Calculated properties

Calculations on a freestanding sheet of bismuth tellurochloride (space group P63mc, hexagonal) (1 layer) with PET-OMAD-S+D3(BJ) (machine-learned potential) yield a cleaving energy of 0.45 J/m².